Computed values

1. orthorhombic Cs₃Cu₂I₅ (#62): r²SCANh E_form -1.23 eV/atom
2. monoclinic CaAs₂ (#11), holes: r²SCAN with spin–orbit coupling (remark: The undoped crystal's own electrons and holes change the coefficient by 10 μV/K or more up to 10¹⁹ per cm³ at 300 K, up to 10¹⁹ at 600 K and up to 10²⁰ at 900 K, and the second set's often at heavier doping and lower temperature too. Those values, of which some even have their sign reversed, hang on the overlap, and on giving electrons and holes the same relaxation time. r2SCAN can close a real gap) max. power factor/τ (Seebeck magnitude ≥ 100 μV/K, T = 900 K) 34 ×10¹⁰ W/(m K² s)
3. CaPd2Ag10 (Fmmm): r²SCAN ρλ along the worst axis 14.9 ×10⁻¹⁶ Ω m²
4. tetragonal ScHf₂In₃ (#123): r²SCAN bulk modulus K 94 GPa